Computed values

- Y2ZnS4 (yttrium zinc sulfide) [Pnma], point defect S_Zn: r2SCAN with HSE06 band edges emission width at 300 K (electron capture at charge -1) 0.47 eV